DFT results

Calculations on Rh6ZnAs4 (P-6m2) with r2SCAN yield an energy above the ground-state hull of 76 meV/atom, a cohesive energy of the solid of 4.60 eV/atom, a density of states at the Fermi level of 0.39 per eV per atom, a bare Sommerfeld coefficient of 10.1 mJ/(mol K²) and a ρ_calc of 9.89 g/cm³.
With r2SCAN, we obtain for Fe2MnAl (F-43m) an energy above the ground-state hull of 14 meV/atom, a cohesive energy of the solid of 4.21 eV/atom, a density of states at the Fermi level of 0.32 per eV per atom, a bare Sommerfeld coefficient of 3.04 mJ/(mol K²) and a ρ_calc of 6.39 g/cm³.
Calculations on CaCuIn2 (Cmcm) with r2SCAN yield a phonon entropy at 50 K of 22.0 J/(mol K), a phonon entropy at 100 K of 64.0 J/(mol K), a phonon entropy at 200 K of 123.6 J/(mol K), a phonon entropy at 298 K of 161.6 J/(mol K), a phonon entropy at 600 K of 230.0 J/(mol K) and a phonon entropy at 1000 K of 280.8 J/(mol K).
With r2SCAN, we obtain for CoSbS3 (Pnma) a phonon entropy at 50 K of 14.5 J/(mol K), a phonon entropy at 100 K of 41.5 J/(mol K), a phonon entropy at 200 K of 96.0 J/(mol K), a phonon entropy at 298 K of 138.0 J/(mol K), a phonon entropy at 600 K of 220.0 J/(mol K) and a phonon entropy at 1000 K of 282.5 J/(mol K).
Calculations on the (0001) surface plane of Co7Ni2 (P-31m) (12.0 Å thick) with PBEsol+DMFT yield a linear specific heat coefficient γ of 180.72 mJ/(mol K²).
With PBEsol+DMFT, we obtain for NbSn3S5Se3 (Cm) a linear specific heat coefficient γ of 17.35 mJ/(mol K²).
Calculations on ZrCo6P4 (P-6m2) with PBEsol+DMFT yield a linear specific heat coefficient γ of 24.88 mJ/(mol K²).
With r2SCAN+rVV10, we obtain for amorphous Sb21Si18S61 (remark: a learned potential made the glass) a phonon entropy Sph (T = 300 K) of 3.78 k_B per atom and a zero-point vibrational energy (ZPVE) of 44.6 meV/atom.
Calculations on Sr6GaN5 (P63/mcm) with r2SCAN yield a phonon entropy at 50 K of 34 J/(mol K), a phonon entropy at 100 K of 113 J/(mol K), a phonon entropy at 200 K of 250 J/(mol K), a phonon entropy at 298 K of 349 J/(mol K), a phonon entropy at 600 K of 544 J/(mol K) and a phonon entropy at 1000 K of 694 J/(mol K).
With PBEsol+DMFT, we obtain for VPSe (Immm) (+2.25% (001) biaxial strain) a linear specific heat coefficient γ of 15.567 mJ/(mol K²).
With r2SCAN, we obtain for YAg2Sb2 (Cmcm) an energy above the ground-state hull of 25 meV/atom, a cohesive energy of the solid of 3.53 eV/atom, a density of states at the Fermi level of 0.28 per eV per atom, a bare Sommerfeld coefficient of 3.30 mJ/(mol K²), a ρ_calc of 7.87 g/cm³ and a ΔHf (incl. SOC) of -0.539 eV/atom.
In experiments on KBr (Fm-3m), the heat capacity is 52.3 J/(mol K) (298 K). Calculations on rock salt KBr with r2SCAN+rVV10 yield an isochoric heat capacity CV at T = 50 K of 27.8 J/(mol K), an isochoric heat capacity CV at T = 100 K of 42.0 J/(mol K), an isochoric heat capacity CV at T = 200 K of 47.8 J/(mol K), an isochoric heat capacity CV at T = 298 K of 48.8 J/(mol K), an isochoric heat capacity CV at T = 600 K of 49.6 J/(mol K) and an isochoric heat capacity CV at T = 1000 K of 49.8 J/(mol K).
With r2SCAN+rVV10, we obtain for CrSeS (P63mc) a phonon entropy at 50 K of 5.7 J/(mol K), a phonon entropy at 100 K of 21.6 J/(mol K), a phonon entropy at 200 K of 54.3 J/(mol K), a phonon entropy at 298 K of 79.5 J/(mol K), a phonon entropy at 600 K of 128.7 J/(mol K) and a phonon entropy at 1000 K of 166.2 J/(mol K).
Calculations on Cu3TeS (P2_1/m) with r2SCAN+rVV10 yield an energy above the ground-state hull of 78 meV/atom, a cohesive energy of the solid of 3.69 eV/atom, a density of states at the Fermi level of 0.55 per eV per atom, a bare Sommerfeld coefficient of 6.55 mJ/(mol K²), a ρ_calc of 6.43 g/cm³ and a ΔHf (incl. SOC) of -0.089 eV/atom.
Calculations on Ba2BiCuO6 (I4/mmm) with r2SCAN yield an energy above the ground-state hull of 44 meV/atom, a cohesive energy of the solid of 4.50 eV/atom, a density of states at the Fermi level of 0.06 per eV per atom, a bare Sommerfeld coefficient of 1.3 mJ/(mol K²), a ρ_calc of 7.52 g/cm³ and a ΔHf (incl. SOC) of -1.728 eV/atom.
Calculations on InSn3Te4 (P4/mmm) with r2SCAN+rVV10 yield an energy above the ground-state hull of 20 meV/atom, a cohesive energy of the solid of 3.19 eV/atom, a density of states at the Fermi level of 0.19 per eV per atom, a bare Sommerfeld coefficient of 3.52 mJ/(mol K²), a ρ_calc of 6.52 g/cm³ and a ΔHf (incl. SOC) of -0.292 eV/atom.
With r2SCAN, we obtain for SrNi10P6 (Pnma) an energy above the ground-state hull of 3 meV/atom, a cohesive energy of the solid of 4.71 eV/atom, a density of states at the Fermi level of 0.49 per eV per atom, a bare Sommerfeld coefficient of 19.5 mJ/(mol K²) and a ρ_calc of 6.47 g/cm³.
Calculations on Ca7CuPt2O12 (C2) with r2SCAN yield an isochoric heat capacity CV at T = 50 K of 62 J/(mol K), an isochoric heat capacity CV at T = 100 K of 191 J/(mol K), an isochoric heat capacity CV at T = 200 K of 363 J/(mol K), an isochoric heat capacity CV at T = 298 K of 442 J/(mol K), an isochoric heat capacity CV at T = 600 K of 517 J/(mol K) and an isochoric heat capacity CV at T = 1000 K of 537 J/(mol K).
With r2SCAN+U, we obtain for NiMoO4 (Cmcm) an isochoric heat capacity CV at T = 50 K of 15.6 J/(mol K), an isochoric heat capacity CV at T = 100 K of 48.0 J/(mol K), an isochoric heat capacity CV at T = 200 K of 90.0 J/(mol K), an isochoric heat capacity CV at T = 298 K of 111.0 J/(mol K), an isochoric heat capacity CV at T = 600 K of 136.2 J/(mol K) and an isochoric heat capacity CV at T = 1000 K of 144.0 J/(mol K).
Calculations on La2RuSe (P4mm) with r2SCAN+rVV10 yield an energy above the ground-state hull of 76 meV/atom, a cohesive energy of the solid of 5.64 eV/atom, a density of states at the Fermi level of 0.22 per eV per atom, a bare Sommerfeld coefficient of 2.08 mJ/(mol K²) and a ρ_calc of 6.89 g/cm³.
With r2SCAN+rVV10, we obtain for a-Al2O3–ZrO2–SiO2–Li2O (61.3 mol% Al2O3, 16.8 mol% ZrO2, 15.1 mol% SiO2, 6.7 mol% Li2O) (remark: a learned potential made the glass) a phonon entropy Sph (T = 300 K) of 1.67 k_B per atom and a zero-point vibrational energy (ZPVE) of 89.3 meV/atom.
Experimentally, CuI (F-43m) has a linear thermal expansion coefficient of 19.2 10⁻⁶/K, a heat capacity of 52.6 J/(mol K) (sphalerite) and a standard entropy of 97 J/(mol K) (298 K). With PBEsol, we obtain for γ-CuI (F-43m) a direction-averaged CLTE at 300 K of 13.28 ppm/K, a thermodynamic Grüneisen parameter γth at 300 K of 1.300, a heat capacity Cp at 300 K of 49.30 J/(mol K) and a S(298.15 K) of 88.78 J/(mol K).
Calculations on Sr2CuAtO6 (I4/m) with r2SCAN+U yield an energy above the ground-state hull of 7 meV/atom, a density of states at the Fermi level of 0.03 per eV per atom, a bare Sommerfeld coefficient of 0.7 mJ/(mol K²), a ρ_calc of 6.71 g/cm³ and a ΔHf (incl. SOC) of -1.631 eV/atom.
When RhBe (Pm-3m) is measured, the density is 9.036 g/cm³ (X-ray density). With r2SCAN, we obtain for RhBe (Pm-3m) an energy above the ground-state hull of 0.0 meV/atom, a cohesive energy of the solid of 5.25 eV/atom, a density of states at the Fermi level of 0.62 per eV per atom, a bare Sommerfeld coefficient of 2.90 mJ/(mol K²) and a ρ_calc of 8.80 g/cm³.
Calculations on half-Heusler LuNiSb (F-43m) (under 8 GPa pressure) with PET-OMAD-S (machine-learned potential) yield a lowest zone-centre optic mode frequency (negative when imaginary) of 175.2 cm-1, a direction-averaged CLTE at 300 K of 8.571 ppm/K, a thermodynamic Grüneisen parameter γth at 300 K of 1.655, a heat capacity Cp at 300 K of 72.03 J/(mol K) and a S(298.15 K) of 104.07 J/(mol K).
Calculations on V2RhPtH (P4/mmm) with r2SCAN yield an energy above the ground-state hull of 12 meV/atom, a cohesive energy of the solid of 5.03 eV/atom, a density of states at the Fermi level of 0.49 per eV per atom, a bare Sommerfeld coefficient of 5.75 mJ/(mol K²), a ρ_calc of 11.64 g/cm³ and a ΔHf (incl. SOC) of -0.472 eV/atom.
Calculations on NbAlCo4 (F-43m) with PBEsol+DMFT yield a linear specific heat coefficient γ of 25.386 mJ/(mol K²).
With r2SCAN+rVV10, we obtain for TlLa4Cl5 (C2/m) an energy above the ground-state hull of 98 meV/atom, a cohesive energy of the solid of 4.55 eV/atom, a density of states at the Fermi level of 0.13 per eV per atom, a bare Sommerfeld coefficient of 3.0 mJ/(mol K²), a ρ_calc of 5.09 g/cm³ and a ΔHf (incl. SOC) of -1.983 eV/atom.
With r2SCAN, we obtain for AgS2O6F2 (P2_1/c) a phonon entropy at 50 K of 43 J/(mol K), a phonon entropy at 100 K of 100 J/(mol K), a phonon entropy at 200 K of 186 J/(mol K), a phonon entropy at 298 K of 252 J/(mol K), a phonon entropy at 600 K of 400 J/(mol K) and a phonon entropy at 1000 K of 527 J/(mol K).
With r2SCAN, we obtain for SrYCu2 (P4/mmm) an energy above the ground-state hull of 110 meV/atom, a cohesive energy of the solid of 3.50 eV/atom, a density of states at the Fermi level of 0.90 per eV per atom, a bare Sommerfeld coefficient of 8.48 mJ/(mol K²) and a ρ_calc of 5.33 g/cm³.
With r2SCAN, we obtain for La2CuAl7 (P-4m2) an energy above the ground-state hull of 41 meV/atom, a cohesive energy of the solid of 4.11 eV/atom, a density of states at the Fermi level of 0.28 per eV per atom, a bare Sommerfeld coefficient of 6.5 mJ/(mol K²) and a ρ_calc of 4.29 g/cm³.
With r2SCAN, we obtain for ZrNb2As (Cmcm) an energy above the ground-state hull of 82 meV/atom, a cohesive energy of the solid of 6.02 eV/atom, a density of states at the Fermi level of 0.44 per eV per atom, a bare Sommerfeld coefficient of 4.12 mJ/(mol K²) and a ρ_calc of 7.84 g/cm³.